Simulation summary

With HSE06+D3, we obtain for monoclinic In(OH)<sub>2</sub>F (space group P2<sub>1</sub>, no. 4) a cell volume of 241.2 Å³ and a number of formula units Z of 4. With GGA-PBEsol, we obtain for tetragonal lanthanum iron silicide (LaFeSi) (space group P4/nmm, no. 129) a cell volume (Z = 2) of 115.0 Å³ and a volume per atom of 19.16 Å³. With PET-OMat-S (machine-learned potential), we obtain for monoclinic Mg<sub>2</sub>Cd<sub>2</sub>Sn<sub>2</sub>Se<sub>5</sub>S (space group Cm, no. 8) a cell volume of 571.0 Å³ and a number of atoms in the cell of 24. With r²SCAN, we obtain for full-Heusler Ru<sub>2</sub>VSi a cell volume of 205.0 Å³ and a number of atoms in the cell of 16. Calculations on cubic strontium copper manganese oxide (SrCu<sub>3</sub>Mn<sub>4</sub>O<sub>12</sub>) (space group Im-3, no. 204) with r²SCAN yield a cell volume of 377.2 Å³ and a number of atoms in the cell of 40. Calculations on c-boron arsenide with LDA yield a cell volume of 107.1 Å³ and a number of formula units Z of 4. Calculations on bcc molybdenum with r²SCAN yield a cell volume (2 atoms) of 31.25 Å³. Calculations on triclinic C<sub>20</sub>H<sub>15</sub>N<sub>3</sub>O (space group P-1, no. 2) with r2SCAN+rVV10 yield a cell volume of 749.6 Å³ and a number of formula units Z of 2. Calculations on Na2HgSn (space group P63/mmc) with r²SCAN yield a cell volume of 217.3 Å³ and a number of atoms in the cell of 8. With r²SCAN, we obtain for CoCuPd8 (space group Cmmm) a cell volume (20 atoms) of 286.3 Å³. Calculations on Pt5AlP (space group P4/mmm) with GGA-PBE yield a cell volume of 106.9 Å³ and a number of formula units Z of 1. Calculations on hexagonal sodium bismuthide (space group P6<sub>3</sub>/mmc, no. 194) with LDA yield a cell volume of 232.2 Å³ and a number of formula units Z of 2. Calculations on trigonal BaInO<sub>6</sub>I (space group P312, no. 149) with r2SCAN+D3(BJ)-ATM yield a cell volume (9 atoms) of 144.4 Å³. Calculations on tetragonal SrPbBr<sub>2</sub>Cl<sub>2</sub> (space group P-4m2, no. 115) with r2SCAN+rVV10 yield a cell volume of 183.4 Å³ and a number of atoms in the cell of 6. Calculations on monoclinic In<sub>2</sub>SnSiO<sub>7</sub> (space group Cm, no. 8) with SevenNet-l3i5 (machine-learned potential) yield a cell volume of 304.5 Å³ and a number of atoms in the cell of 22. Calculations on monoclinic molybdenum iridium germanide (Mo<sub>4</sub>Ir<sub>5</sub>Ge) (space group C2/m, no. 12) with r²SCAN yield a cell volume (40 atoms) of 590.4 Å³. Calculations on tetragonal thallium tetrafluoroaluminate (TlAlF<sub>4</sub>) (space group P4/mmm, no. 123) with r2SCAN+SOC yield a cell volume of 83.84 Å³ and a number of atoms in the cell of 6. With GGA-PBEsol, we obtain for orthorhombic Co<sub>2</sub>NiPt<sub>2</sub> intermetallic (space group Amm2, no. 38) (remark: doubtful: it relaxed to a cell whose proportions differ from the given one's by over 8%) a cell volume of 249.7 Å³ and a number of atoms in the cell of 20. Calculations on Mg6SeTe5 (space group Cmmm) with LDA yield a cell volume of 599.2 Å³ and a number of atoms in the cell of 24. Calculations on orthorhombic B<sub>2</sub>P<sub>2</sub>O<sub>7</sub>F<sub>2</sub> (space group P2<sub>1</sub>2<sub>1</sub>2, no. 18) with r²SCAN yield a cell volume of 341.4 Å³ and a number of atoms in the cell of 26. Calculations on tetragonal CsZnPS<sub>4</sub> (space group P4/n, no. 85) with r2SCAN+rVV10 yield a cell volume (14 atoms) of 382.9 Å³. Calculations on monoclinic Sr<sub>8</sub>Fe<sub>2</sub>As<sub>2</sub>S<sub>7</sub> (space group C2/m, no. 12) with r2SCAN+rVV10 yield a cell volume (Z = 2) of 969.0 Å³. Calculations on monoclinic scandium indium aluminum nitride (ScIn<sub>4</sub>AlN<sub>6</sub>) (space group Cm, no. 8) with PET-MAD-S 1.6 (machine-learned potential) yield a cell volume of 346.5 Å³ and a number of atoms in the cell of 24. With PET-OMAD-S (machine-learned potential), we obtain for rhombohedral hafnium tantalum carbide (HfTaC<sub>2</sub>) (space group R-3m, no. 166) a cell volume (hexagonal axes) of 138.0 Å³ and a number of atoms in the cell of 12.